rocksalt quicklime | r2SCAN+U+rVV10 | volume of the unit cell (8 atoms): 109.2 Å³ | volume per atom: 13.65 Å³
TiIrRhIn (space group I-4m2) | HSE12s | volume of the unit cell: 122.5 Å³ | number of formula units Z: 2
Fe3Pt2Ni (space group C2/m) | EAM (force field) | volume of the unit cell (12 atoms): 144.6 Å³
Ag3Au3In2 (space group Pmm2) | PET-OMat-S (machine-learned potential) (remark: doubtful: it relaxed to a cell whose proportions differ from the given one's by over 8%) | volume of the unit cell: 157.2 Å³ | number of formula units Z: 1 | volume per atom: 19.65 Å³
NaPS2 (space group C2/c) | DFT (PBEsol) | volume of the unit cell (Z = 4): 337.1 Å³ | volume per atom: 21.07 Å³
orthorhombic barium hydride | vdW-DF-cx | volume of the unit cell: 213.6 Å³ | number of formula units Z: 4
KZrAsO5 (space group C2/c) | hybrid DFT (HSE06) | volume of the unit cell (32 atoms): 468.3 Å³
ScSF (space group Pnma) | DFT (PBEsol) | volume of the unit cell (Z = 4): 189.6 Å³ | volume per atom: 15.80 Å³
ScNi2Si2 (space group I4/mmm) | DFT (PBEsol) | volume of the unit cell (10 atoms): 135.7 Å³
tellurium dioxide (TeO2) (space group Pnma) | DFT (r2SCAN) | volume of the unit cell: 176.6 Å³ | number of formula units Z: 4 | volume per atom: 14.72 Å³
K(H2SeO3)(HSeO3) (space group P21/c) | r2SCAN+rVV10 | volume of the unit cell (Z = 4): 605.8 Å³
Y5Sc3O4 (space group C2) | hybrid DFT (HSE06) | volume of the unit cell: 442.7 Å³ | number of formula units Z: 2 | volume per atom: 18.45 Å³
Ga3BN3As (space group P3m1) | AM05 | volume of the unit cell: 101.0 Å³ | number of formula units Z: 1
Sn2TeSe2S4 (space group C2) | rVV10 | volume of the unit cell: 459.0 Å³ | number of atoms in the cell: 18
Ca4AuAl (space group P21/m) | DFT (r2SCAN) | volume of the unit cell (Z = 2): 360.7 Å³
potassium dithioferrate (KFeS2) (space group P21/c) | DFT (r2SCAN) | volume of the unit cell: 406.2 Å³ | number of atoms in the cell: 16 | volume per atom: 25.39 Å³
Ag8HfNb7O24 (space group R3) | DFT (r2SCAN) | volume of the unit cell (hexagonal axes, 120 atoms): 1477 Å³
BaOs2As2 (space group I4/mmm) | DFT (r2SCAN) | volume of the unit cell: 216.8 Å³ | number of atoms in the cell: 10
TiTaNbC3 (space group I4mm) | MACE-MPA-0 (machine-learned potential) | volume of the unit cell: 131.2 Å³ | number of atoms in the cell: 12 | volume per atom: 10.93 Å³
CoNi2Cu (space group P2/m) | DFT (PBEsol) | volume of the unit cell: 42.44 Å³ | number of atoms in the cell: 4
Pb5Se2Te3 (space group R3m) | PET-MAD-S 1.6 (machine-learned potential) (remark: doubtful: it relaxed to a cell whose proportions differ from the given one's by over 8%) | volume of the unit cell (hexagonal axes, 30 atoms): 1297 Å³
Ta3SbN4O4 (space group Cm) | CHGNet 0.3.0 (machine-learned potential) | volume of the unit cell (Z = 2): 334.2 Å³
Pb2Zn3Se3Te2 (space group R3m) | vdW-DF-cx | volume of the unit cell (hexagonal axes): 939.2 Å³ | number of atoms in the cell: 30
Ag2RhI6 (space group R-3) | DFT (LDA) | volume of the unit cell (hexagonal axes): 789.8 Å³ | number of atoms in the cell: 27